Calculated properties

Task: estimate the BEEF-vdW result for L10 manganese aluminum (+0.5% uniaxial strain along [100]).
Answer: calculated band gap 0.00 eV

Q: What does r2SCAN+rVV10 give for C2H6Cd3I6N2O2 in Pnnm?
A: The energy of formation is -0.63 eV/atom.